Computed values

BaAl4O7 [Pnma], N on O's site, site 8d at 0.19 0.53 0.15 by HSE → (3+/2+) level relative to the valence band maximum 0.53 eV, (3+/2+) level's depth below the conduction band minimum 5.50 eV, (0/1−) level relative to the valence band maximum 2.38 eV, (0/1−) level's depth below the conduction band minimum 3.65 eV